DFT results

formula	symmetry	method	Tc (iso. Eliashberg, r2SCAN) [K]
beryllium tantalum telluride BeTaTe	Cmcm	isotropic Eliashberg theory in r2SCAN	5.0